Simulation summary

| Formula | Symmetry | Theory | Elastic constant (C11) [GPa] | Elastic constant (C12) [GPa] | Elastic constant (C13) [GPa] | Elastic constant (C33) [GPa] | Elastic constant (C44) [GPa] | Elastic constant (C14) [GPa] |
|---|---|---|---|---|---|---|---|---|
| NiGa2SnO6 | R3 | r2SCAN+U | 355 | 168 | 124 | 309 | 78.1 | 15.2 |